Simulation summary

| Crystal | Space group | System | Method | Remark | Result |
|---|---|---|---|---|---|
| KMn(SeO4)2 | No. 2 | - | DFT-r2SCAN | - | B/G 1.49; longitudinal sound velocity vL 4.16 km/s; shear sound velocity 2.48 km/s; mean acoustic wave velocity 2.74 km/s; Debye temperature TD 333 K; minimum lattice contribution to the thermal conductivity 0.84 W/(m K) |
| CdInSbSe | No. 160 | - | r²SCAN + SOC | The undoped crystal's own electrons and holes change the coefficient by 10 μV/K or more up to 10¹⁸ per cm³ at 300 K, up to 10¹⁹ at 600 K and up to 10²⁰ at 900 K, and the second set's often at heavier doping and lower temperature too. Those values, of which some even have their sign reversed, hang on the gap, and on giving electrons and holes the same relaxation time. r2SCAN usually makes a gap too narrow. HSE06 gives these bands a gap of 0.18 eV | thermopower S (undoped, T = 300 K) -3 μV K⁻¹; thermopower S (undoped, T = 600 K) -15 μV K⁻¹; thermopower S (undoped, T = 900 K) -25 μV K⁻¹ |
| BaAl4O7 | No. 31 | vacant oxygen site, site 4b at 0.13 0.73 0.83 | r²SCAN with HSE06 band edges | further charges may be stable | (0/2+) defect level above the top of the valence band 3.87 eV; (0/2+) defect level below the bottom of the conduction band 2.19 eV |
| GaAl2Sb3 | No. 9 | - | r²SCAN+rVV10 | - | elastic constant C44 29.4 GPa; elastic constant C55 29.2 GPa; elastic constant C66 35.5 GPa; elastic constant C15 9.0 GPa; elastic constant C25 -8.9 GPa; elastic constant C35 0.0 GPa |
| LiCdInP2 | P-4m2 | - | DFT-r2SCAN | - | ρ_calc 4.55 g/cc; decomposition energy ΔEd (compound minus competing phases) 66 meV atom⁻¹; cohesive energy Ec 2.79 eV atom⁻¹ |
| HoPS | No. 62 | at 600 K | DFT-r2SCAN | - | third-order force as a percentage of the second-order force for classical thermal displacements 23; four-phonon scattering as a percentage of all scattering of heat-carrying phonons 10; tunnelling contribution as a percentage of thermal conductivity 7 |
| BeTe(110)/AlInAs2(100) [zincblende (110)] junction, lattice match 2 | - | - | r²SCAN+rVV10 with HSE06 band edges | not checked against measurements | valence band discontinuity ΔEv (positive if higher in BeTe) -0.28 eV; conduction band discontinuity ΔEc (positive if higher in BeTe) 0.71 eV |
| HfSnO4 | No. 65 | at 2.5 GPa | DFT-r2SCAN | - | first-shell O bond distance (max.) 2.072 Å; ΔV/V -1.115 % |
| Sr(SeH)I | No. 186 | - | r²SCAN+rVV10 | - | hole effective mass in the ab plane 4.2 m_e; hole effective mass along the c axis 1.2 m_e |
| MgVRuIr | No. 216 | - | DFT-r2SCAN | - | atomic volume 13.8 Å3/atom |
| KCo(SeO4)2 | No. 12 | - | r²SCAN+U | - | ΔE_hull 11 meV atom⁻¹; ρ_calc 3.62 g/cc |
| EuIn | P4/mmm | - | DFT-r2SCAN | - | per-atom electron population of the occupied Eu(5d) states 1.6; occupied Eu 5d band centre relative to EF -2.37 eV; per-atom electron population of the occupied Eu(4f) states 6.8; occupied Eu 4f band centre relative to EF -0.46 eV; per-atom electron population of the occupied In(5s) states 1.2; occupied In 5s band centre relative to EF -5.39 eV |
| W(110) coating on ScN(001) (rock salt structure) | - | - | r²SCAN+rVV10 with HSE06 band edges | - | ΦBn -0.21 eV |
| BaGa2B2O7 | No. 63 | -4.5% biaxial strain in the (001) plane | HSE06+BSE | - | RI at 589 nm (incl. excitons) 1.837 |
| AgAlC4N4 | No. 215 | - | DFT-r2SCAN | - | lowest zone-center optical phonon frequency (negative if imaginary) 29.57 1/cm; average high-frequency dielectric constant 2.201; static refractive index n(0) averaged over directions 1.484; ne − no 0.000 |
| Sr2PO3N | Pnma | (001) surface, ending in Sr over 2 O, from the bulk band edges | DFT-r2SCAN | - | surface ionization potential (IP) 3.34 eV |
| FeNb2O7 | P-1 | - | r²SCAN+U+rVV10 | - | highest magnetic moment on any atom 3.98 μB; μ0M 0.00 T |
| NaAu(SO4)2 | No. 14 | - | DFT-r2SCAN | - | electron effective mass along the a axis 7.9 m_e |
| KNi(SO4)2 | No. 147 | - | r²SCAN+U | - | shortest S–O bond length 1.46 Å; shortest Ni–O bond length 1.99 Å; shortest K–O bond length 2.87 Å |
| CsCl-type RhIn | - | - | BEEF-vdW | without LO-TO splitting | highest Γ-point phonon frequency 164 1/cm |
| Ta2GaGe | No. 160 | - | DFT-HSE06 | - | theoretical bandgap energy 0.00 eV |
| trigonal La2O3(0001)/Ba3V2O8(0001) junction | - | - | r²SCAN+rVV10 with HSE06 band edges | - | valence band discontinuity ΔEv (positive if higher in La2O3) 0.533 eV; conduction band discontinuity ΔEc (positive if higher in La2O3) 0.465 eV |
| Cu6Al2Si | No. 71 | - | DFT-r2SCAN | - | ρ_calc 7.05 g/cc; decomposition energy ΔEd (compound minus competing phases) 60 meV atom⁻¹; cohesive energy Ec 4.04 eV atom⁻¹; total DOS at the Fermi energy 0.24 per eV per atom |
| magnesium orthotellurate | No. 148 | - | DFT-HSE06 | - | theoretical bandgap energy 5.10 eV |
| Mg2Si(110) grown on CsHgF3(110) | - | - | r²SCAN+rVV10 | - | W_sep 2.67 J m⁻²; smallest cross-interface atomic separation 1.89 Å |
| HfTi2NiSi4 | Pm | - | MACE-MPA-0 (machine-learned potential) | - | lowest zone-center optical phonon frequency (negative if imaginary) 102.0 1/cm |
| K2Cd(CO3)2 | R-3m | - | DFT-r2SCAN | - | bulk modulus K 60 GPa |
| Sr2Co2Ge2C | No. 12 | - | DFT-r2SCAN | - | electric field gradient Vzz at Sr 2.22 ×10²¹ V/m²; (Vxx − Vyy)/Vzz at the Sr site 0.67; abs(CQ) for Sr 16.4 MHz; Sr NQR frequency ν_NQR (highest line) 2.63 MHz; electric field gradient Vzz at Co 2.97 ×10²¹ V/m²; (Vxx − Vyy)/Vzz at the Co site 0.54 |
| NdIr3B2 | No. 191 | - | DFT-r2SCAN | - | Fermi-level density of states 0.36 per eV per atom |
| C14H16CuN6S2 | No. 36 | - | DFT-HSE06 | - | theoretical Eg^dir 3.16 eV |
| Sc2HBr3 | No. 12 | - | r²SCAN+rVV10 | - | plasma frequency ωp 1.06 eV; rms electron group velocity at EF 2.07 ×10⁵ m/s; λ × ρ0 95.8 ×10⁻¹⁶ Ω m²; ħω_p,min 0.27 eV; largest principal value of ωp 1.77 eV; product of bulk resistivity and mean free path (ρ0λ) along the optimal axis 34.2 ×10⁻¹⁶ Ω m² |
| ScNiPdSi3 | No. 139 | - | DFT-r2SCAN | - | shear modulus of elasticity 81.6 GPa; E 207 GPa; ν 0.27; ρ_calc 5.45 g/cc; inverse volume compressibility 147 GPa; universal anisotropy index A^U 0.10 |